[r²SCAN] BaNi9P5 (P6_3/mmc), (10-10) face, outermost layer half a plane of Ba, subsurface 2 Ni: direction-averaged surface stress (tensile positive) = 1.7 N/m
[r²SCAN] Ba3Ho4O9 (R32), (0001) face, outermost layer Ho, subsurface 3 O (remark: 4f levels left out): unoccupied surface-state depth (Ec − Ess) = 2.43 eV, direction-averaged surface stress (tensile positive) = -2.1 N/m
[HSE] zircon-type hafnium(IV) silicate, O monovacancy: defect magnetic moment μ in the q = +2 state = 0 Bohr magnetons, defect magnetic moment μ in the q = 0 state = 0 Bohr magnetons
[r²SCAN] Zr2Co2Pd (P4/mbm): principal component of the electric field gradient at the zirconium site = 4.23 ×10²¹ V/m², ηQ(Zr) = 0.09, absolute value of the nuclear quadrupole coupling constant of zirconium = 18.0 MHz, max. NQR freq. (Zr) = 5.39 MHz, principal component of the electric field gradient at the cobalt site = 4.23 ×10²¹ V/m², ηQ(Co) = 0.33
[r2SCAN+U] Ac2NiRhO6 (P2_1/c): Ni spin moment magnitude (with SOC) = 1.65 Bohr magnetons, Rh spin moment magnitude (with SOC) = 0.49 Bohr magnetons
[r2SCAN-L] La2Ni3Si (P-6m2): atomic volume = 20 Å^3/atom
[GGA-PBEsol] Mo2NiGa (F-43m), fixed Fe2NiGa cell (remark: without LO-TO splitting): ω_max(Γ) = 320 cm-1
[r²SCAN] CaZrTeO6 (P312): atomic volume = 14 Å^3/atom
[r²SCAN] bazirite (barium zirconium trisilicate): calculated electronic band gap = 5.4 eV
[r2SCAN+rVV10] LaAg3(CN)6·3H2O (P6_3/mcm): energy above the convex hull = 321 meV/atom, cohesive energy (E_coh) = 4.82 eV per atom, density ρ = 3.25 g/cm3
[r²SCAN] Ca2PN3 (Cmce), (021) face, outermost layer Ca, subsurface N, Ca (out of CaN), N (out of CaN), P, N and Ca: unoccupied surface-state depth (Ec − Ess) = 1.33 eV, direction-averaged surface stress (tensile positive) = 1.1 N/m
[r²SCAN] TiAl2Si (I4/mmm): E_f = -0.4 eV per atom
[r2SCAN with spin–orbit coupling] BaAg2ZrS4 (I222), conduction electrons (remark: The undoped crystal's own electrons and holes change the coefficient by 10 μV/K or more up to 10¹⁸ per cm³ at 900 K, and the second set's often at heavier doping and lower temperature too. Those values hang on the gap, and on giving electrons and holes the same relaxation time. r2SCAN usually makes a gap too narrow. HSE06 gives these bands a gap of 1.59 eV): Seebeck coefficient S at T = 300 K and doping concentration 1e+18 cm⁻³ = -522 uV/K, Seebeck coefficient S at T = 300 K and doping concentration 1e+19 cm⁻³ = -326 uV/K, Seebeck coefficient S at T = 300 K and doping concentration 1e+20 cm⁻³ = -148 uV/K, Seebeck coefficient S at T = 300 K and doping concentration 1e+21 cm⁻³ = -55 uV/K
[LDA] Si2Te2I (P-1), sheet, 2 layers: surface electron affinity χ = 3.8 eV
[r2SCAN+rVV10] K4PaPu3Te8 (R-3m): Fermi-level density of states = 0.71 per eV per atom
[r2SCAN shifted to the HSE06 gap] BaAc2H8 (Immm): long-wavelength index of refraction = 2.24, ε∞ = 5.00, n at 589 nm = 2.36, birefringence in the long-wavelength limit = 0.030, birefringence at a wavelength of 589 nm = 0.045, direct optical absorption onset E_onset at 1 μm⁻¹ = 3.61 eV
[r2SCAN+rVV10 shifted to the HSE06 gap] K3La3ZrSe8 (R-3m): long-wavelength index of refraction = 2.33, ε∞ = 5.41, n at 589 nm = 2.54, birefringence in the long-wavelength limit = 0.200, birefringence at a wavelength of 589 nm = 0.297, direct optical absorption onset E_onset at 1 μm⁻¹ = 2.69 eV
[HSEsol] BaAu3 (R-3m) (remark: doubtful): average vF = 8.299 10⁵ m/s
[r2SCAN+rVV10] CeTeCl (Pnma), (101) surface, ending in CeTe over Te, from the bulk band edges: surface electron affinity χ = 4.0 eV
[HSE] Au8SiGe3S12 (P1), fixed Ag8SiGe3S12 cell: calculated smallest direct gap = 2.402 eV
[r²SCAN] La5MgIn3 (P6_3/mcm): net spin moment = 0.0 μB per atom
[r²SCAN] Ca2NiZn (P2_1/m), (001) face, outermost layer Ca, subsurface Zn: change in distance of the outermost Ca atoms from the slab midplane on relaxation = -0.15 Å
[r²SCAN] AgGeO(AsO4) (C2/c): compression modulus = 133 GPa
[r²SCAN] YCu2Al (P63/mmc): plasma energy = 4.93 eV, root-mean-square Fermi velocity = 5.29 ×10⁵ m/s, interconnect figure of merit ρλ = 12.0 ×10⁻¹⁶ Ω m², minimum plasma energy ħω_p = 3.66 eV, maximum plasma frequency = 5.45 eV, figure of merit ρλ along the optimal transport axis = 10.5 ×10⁻¹⁶ Ω m²
[r²SCAN] TaMnZn (R-3m): E_f = -0.1 eV per atom
[r²SCAN] KUVO6 (P21/c): C46 = -7.2 GPa
[r²SCAN] Hf4ZrN4 (I4/m): Re(ε) at 633 nm = -3.4, imaginary part of the dielectric function at 633 nm = 21
[r²SCAN] VZn5 (Cmmm): E_f = 0.0 eV per atom
[BEEF-vdW] InGa3N2As2 (R3m), at 12 GPa: atomic volume = 16 Å^3/atom
[r2SCAN shifted to the HSE06 gap] Eu2SiO3Cl2 (I4/m): refractive index for 589 nm light polarised normal to the c axis = 1.84, refractive index at 589 nm for light polarized along c = 1.82
[r2SCAN+rVV10] glassy SiSe (atomic ratio Si:Se = 9:91) (remark: a learned potential made the glass; this method failed its lab check; its conductivities tend to be low): κAF(300 K) = 0.133 W/(m K), thermal diffusivity κ/(ρc) at 300 K = 0.106 mm²/s
[r²SCAN] Cs2YMg3F12 (R-3m): principal component of the electric field gradient at the cesium site = -0.77 ×10²¹ V/m², ηQ(Cs) = 0.00, absolute value of the nuclear quadrupole coupling constant of cesium = 0.064 MHz, max. NQR freq. (Cs) = 0.014 MHz, principal component of the electric field gradient at the yttrium site = 5.65 ×10²¹ V/m², ηQ(Y) = 0.00